First-principles data

We ran PBEsol+DMFT on a (110) film of Ti2WRh (about 9 Å thick, with Cr for the outermost Ti) and found that its γ is 27.800 mJ/(mol K²).
We ran PBEsol+DMFT on intermetallic MnSnAl in P4_2/mmc, #131 and found that its γ is 37.11 mJ/(mol K²).
When PtAl2 with iron occupying 2 out of 7 platinum sites is calculated with r²SCAN (remark: it fails the test of stability), the relative formation volume ΔV_f/V_elements is 9.71 %, the formation enthalpy is -0.666 eV/atom and the reaction energy for formation from competing phases is 0.076 eV/atom.
When intermetallic La4Au in I4/mmm, #139 is calculated with r²SCAN, the E_hull is 13 meV atom⁻¹, the energy of cohesion is 4.20 eV/atom, the density of states at the Fermi level is 0.98 per eV per atom, the bare linear specific-heat coefficient γ_b is 11.55 mJ/(mol K²), the density is 7.37 g/cc and the ΔH_f (incl. SOC) is -0.373 eV/atom.
We ran r²SCAN on gallium aluminum nitride (Ga2Al3N5) in Imm2, #44 and found that its lowest q = 0 optical phonon frequency ν_opt (minus sign if imaginary) is 156.8 cm⁻¹, its orientation-averaged linear thermal expansion coefficient α_L(300 K) is 3.053 ppm/K, its Grüneisen parameter at 300 K is 0.771, its C_p at 300 K is 159.7 J/(mol K) and its third-law entropy at 298.15 K is 124.5 J/(mol K).
We ran r2SCAN+rVV10 on Ca3RhBi3 in C2/m and found that its E_hull is 88 meV atom⁻¹, its energy of cohesion is 3.63 eV/atom, its density of states at the Fermi level is 0.53 per eV per atom, its bare linear specific-heat coefficient γ_b is 8.75 mJ/(mol K²), its density is 7.20 g/cc and its ΔH_f (incl. SOC) is -0.732 eV/atom.
We ran r²SCAN on intermetallic TaVRh in Amm2, #38 and found that its E_hull is 44 meV atom⁻¹, its energy of cohesion is 6.40 eV/atom, its density of states at the Fermi level is 0.98 per eV per atom, its bare linear specific-heat coefficient γ_b is 6.90 mJ/(mol K²), its density is 12.31 g/cc and its ΔH_f (incl. SOC) is -0.380 eV/atom.
When gallium chromium molybdenum oxide (Ga2CrMoO6) in C2/c, #15 is calculated with r2SCAN+U, the C_V,m at 50 K is 19 J/(mol K), the C_V,m at 100 K is 64 J/(mol K), the C_V,m at 200 K is 138 J/(mol K), the C_V,m at 298 K is 182 J/(mol K), the C_V,m at 600 K is 228 J/(mol K) and the C_V,m at 1000 K is 241 J/(mol K).
When Li2Ge2(AsO6)(AsO4) in R3, #146 is calculated with r2SCAN, harmonic, the upper-to-lower edge frequency ratio of the lowest phonon band gap (r2SCAN, 1 if no gap) is 1.01, the zero-point energy (ZPE) calculated with r2SCAN is 81.5 meV atom⁻¹ and the S_vib(298 K, r2SCAN) is 245 J/(mol K).
We ran r²SCAN on intermetallic YPdPt4 in P-6m2, #187 and found that its E_hull is 40 meV atom⁻¹, its energy of cohesion is 5.87 eV/atom, its density of states at the Fermi level is 0.67 per eV per atom, its bare linear specific-heat coefficient γ_b is 9.42 mJ/(mol K²), its density is 15.04 g/cc and its ΔH_f (incl. SOC) is -0.701 eV/atom.
We ran PBEsol+DMFT on intermetallic CoAg in R-3m, #166 (4 GPa) and found that its γ is 79.90 mJ/(mol K²).
When La4Mg7Sn6 in C2/m is calculated with r²SCAN, the E_hull is 0.0 meV atom⁻¹, the energy of cohesion is 3.40 eV/atom, the density of states at the Fermi level is 0.39 per eV per atom, the bare linear specific-heat coefficient γ_b is 15.8 mJ/(mol K²), the density is 5.09 g/cc and the ΔH_f (incl. SOC) is -0.625 eV/atom.